Calculated properties

When the magnesium hafnium titanium oxide MgHfTiO5 [No. 36] (+2.4% equibiaxial strain in (001)) is calculated with PBEsol (remark: doubtful), the electron band mass is 2.95 m_0.